Simulation summary

r²SCAN+rVV10 gives P-43m Cu3NbSe4(100) on F-43m GaAs(100), fit 2 a W<sub>sep</sub> of 0.817 J/m^2, a shortest interatomic distance across the interface of 2.31 Å and an interfacial dipole energy of -0.301 eV.